Calculated properties

SrN<sub>3</sub>Cl (No. 11) by DD-r²SCANH → calculated direct gap E<sub>g</sub>,dir 7.385 eV
Ac2YTl3Te6 (C2/m), -1% biaxial strain in the (010) plane by HSE → calculated direct gap E<sub>g</sub>,dir 2.089 eV, strain energy per atom 1.360 meV/atom, mean in-plane stress σ<sub>∥</sub> (positive = tensile) -0.572 GPa
AgAl<sub>3</sub>Bi<sub>2</sub>Se<sub>2</sub> (No. 115) by Hartree-Fock → calculated direct gap E<sub>g</sub>,dir 5.639 eV
ordered ZnAlSi<sub>0.5</sub>Ge<sub>0.5</sub>O<sub>4</sub>F (No. 5) by rev-vdW-DF2+U → calculated direct gap E<sub>g</sub>,dir 3.465 eV
ordered PbHf<sub>0.5</sub>Zr<sub>0.5</sub>O<sub>3</sub> (No. 1) by HSE → calculated direct gap E<sub>g</sub>,dir 3.937 eV
SrLaAgSe<sub>3</sub> (No. 12), +1.5% biaxial strain in (010), no Poisson relaxation by PBEsol+D3(BJ) → calculated direct gap E<sub>g</sub>,dir 0.977 eV
CsPN<sub>2</sub> (No. 227) by HSE → calculated direct gap E<sub>g</sub>,dir 4.301 eV
Zr<sub>2</sub>SnS<sub>6</sub> (No. 164) by rVV10 → calculated direct gap E<sub>g</sub>,dir 1.451 eV
ordered Cd<sub>0.25</sub>Hg<sub>0.25</sub>Zn<sub>0.5</sub>Se (No. 160) by B1WC → calculated direct gap E<sub>g</sub>,dir 0.917 eV
InSc2AlSb4 (R3m) by HSE → calculated direct gap E<sub>g</sub>,dir 1.325 eV
ordered Mg<sub>0.5</sub>Zn<sub>0.5</sub>S<sub>0.5</sub>Se<sub>0.5</sub> (No. 6), under biaxial strain of -0.8% in the (001) plane by evGW0@r²SCAN → calculated direct gap E<sub>g</sub>,dir 3.804 eV
Ag<sub>2</sub>GeCdCl<sub>6</sub> (No. 146) by HSE → calculated direct gap E<sub>g</sub>,dir 3.883 eV
TeAsI (No. 11), free-standing 2D crystal, 3-layer-thick film by HSE06+D3 → calculated direct gap E<sub>g</sub>,dir 1.432 eV
PbZn<sub>4</sub>S<sub>3</sub>Se<sub>2</sub> (No. 12) by r²SCAN0+SOC → calculated direct gap E<sub>g</sub>,dir 2.078 eV
CaSnF<sub>6</sub> (No. 149), under 8 GPa pressure by DD-RSH-CAM → calculated direct gap E<sub>g</sub>,dir 12.58 eV
MgCd<sub>2</sub>Se<sub>2</sub>Te(11-20) (No. 156), 8.7 Å thick layer by HSE → calculated direct gap E<sub>g</sub>,dir 2.465 eV